Simulation summary

cubic SrF2 (Fm-3m) by RPBE → unit cell volume (12 atoms) 212.2 Å³
vacancy-ordered double perovskite Br6PdRb2 by r2SCAN+rVV10 → unit cell volume 1095 Å³, number of atoms in the cell 36